Task: estimate the r2SCAN result for cubic cesium lead trichloride.
Answer: electronic permittivity by r2SCAN 3.62

Task: estimate the r2SCAN result for hcp Mg (space group P63/mmc) (at 2 GPa).
Answer: density of states within about 0.2 eV of the Fermi level 0.357 states/eV per atom, mean Fermi velocity 9.929 10⁵ m/s, Drude plasma energy (mean over directions) 7.317 eV, Drude plasma energy (in the basal plane) 7.160 eV, Drude plasma energy (along c) 7.620 eV and resistivity times mean free path, ρλ (mean over directions) 10.49 10⁻¹⁶ Ω m²